Simulation summary

According to DFT-r2SCAN, NaCu(CO3)2 (R-3) has a conventional cell volume (hexagonal axes) of 303.0 Å³, a number of atoms in the cell of 30 and a volume per atom of 10.10 Å³. At the DFT-PBEsol level, PbSi (I-4m2) shows a conventional cell volume of 93.45 Å³, a number of formula units Z of 2 and a volume per atom of 23.36 Å³. According to PET-OMat-S (machine-learned potential), Cd$_2$MgS$_3$ (P6$_3$mc) has a conventional cell volume of 301.6 Å³ and a number of atoms in the cell of 12. According to EAM (force field), ZrPd$_3$ (I4/mmm) has a conventional cell volume of 137.0 Å³, a number of formula units Z of 2 and a volume per atom of 17.13 Å³.